Compound, Symmetry, Case, Theory, Remark, Result
monoclinic Zr₄GeTe₄, C2/m, -, r2SCAN+rVV10, -, real part ε_1 of the complex permittivity for 633 nm light 5.3; ε_2 at 633 nm 17
antifluorite Rb₂Se, -, -, hybrid DFT (HSE06), -, calculated bandgap 2.72 eV
Sr2IrSn8, P4/mmm, -, DFT (r2SCAN), -, average volume of strontium atoms by Bader partitioning 18.5 Å3; average volume of iridium atoms by Bader partitioning 24.5 Å3; average volume of tin atoms by Bader partitioning 28.5 Å3
R3̄m Ba₃V₂O₈ (011̄2)/Ia3̄ La₂O₃ (110) stack, -, -, r2SCAN+rVV10, -, ideal work of separation 1.01 J m⁻²; shortest interatomic distance across the interface 2.34 Å; dipole potential step across the interface 0.65 eV
stannite Cu2CdSnS4, I-42m, "+3.6% uniaxial strain along [100], other dimensions held", DFT (r2SCAN), -, min. optical phonon freq. at Γ (imag. as negative) 61.24 cm⁻¹
tetragonal W₃P, I4̄2m, -, DFT (r2SCAN), -, bare Drude plasma energy 2.84 eV; minimum unscreened plasma energy over polarizations 2.62 eV; plasmonic figure of merit −ε′/ε″ at 633 nm 0.09; opaque-surface solar absorptance α_sol 37 %; visible light transmittance of a 10 nm film 16 %; hyperbolic bandwidth 0.00 eV
monoclinic Rb₃Ba₂NpS₆, C2/m, -, r2SCAN+rVV10, -, effective mass of electrons 3.80 m₀
triclinic C₁₅H₁₈INO, P1̄, -, r2SCAN+rVV10, -, electron occupation of the 2p subshell per nitrogen atom 3.3; occupied N 2p band centre relative to the VBM -5.40 eV; electron occupation of the 5p subshell per iodine atom 4.9; occupied I 5p band centre relative to the VBM -1.99 eV
orthorhombic AgRhGeS₄, Imma, p-type carriers, r2SCAN + SOC, "The undoped crystal's own electrons and holes change the coefficient by 10 μV/K or more up to 10¹⁹ per cm³ at 900 K, and the second set's often at heavier doping and lower temperature too. Those values hang on the gap, and on giving electrons and holes the same relaxation time. r2SCAN usually makes a gap too narrow. HSE06 gives these bands a gap of 1.52 eV", highest power factor normalised by the relaxation time at 300 K 13 ×10¹⁰ W/(m K² s); highest power factor normalised by the relaxation time at 600 K 37 ×10¹⁰ W/(m K² s); highest power factor normalised by the relaxation time at 900 K 52 ×10¹⁰ W/(m K² s)
Ni4Pd3Pt2, C2/m, -, DFT (r2SCAN), -, μ_0M 0.54 T; degree of spin polarisation at the Fermi energy -71 %
InGaZnO4, P2/m, "Sn on Ga's site next to Zn on Ga's site, an ordered alloy", hybrid DFT (HSE06), shallow levels aren't counted, highest stable charge state 1 e; minimum stable defect charge q 0 e
FeMo6Se8, P1, -, r2SCAN shifted to the HSE06 gap, -, "calculated onset energy in excess of the band gap E_g 0.10 eV; direct-transition absorption onset at α = 10 × 10⁴ cm⁻¹ 0.63 eV; 589 nm absorption coefficient due to k-conserving transitions 24 per μm; ideal solar cell efficiency η (thickness L = 0.5 μm, direct absorption) 9.7 %"
Hf3Zr3In2, Pmmm, -, DFT (r2SCAN), -, partial DOS of Hf 5d states at E_F per eV and Hf atom 0.78; partial DOS of Zr 4d states at E_F per eV and Zr atom 0.82; partial DOS of In 5s states at E_F per eV and In atom 0.015; partial DOS of In 5p states at E_F per eV and In atom 0.20
trigonal Ti₃VAl₂C₂, P3m1, -, DFT (r2SCAN), -, ρλ figure of merit along the worst transport axis 35.4 ×10⁻¹⁶ Ω m²
monoclinic Mn₅VO₁₂, C2/m, -, r2SCAN+U+rVV10, -, electron occupation of the 3d subshell per manganese atom 4.8; occupied Mn 3d band centre relative to the VBM -4.79 eV; electron occupation of the 3d subshell per vanadium atom 2.9; occupied V 3d band centre relative to the VBM -3.58 eV; electron occupation of the 2p subshell per oxygen atom 4.8; occupied O 2p band centre relative to the VBM -3.81 eV
triclinic Sn₃Pb₅O₁₂, P1, "(001) biaxial strain, ε = -0.5%", DFT (PBEsol), -, min. optical phonon freq. at Γ (imag. as negative) 43.62 cm⁻¹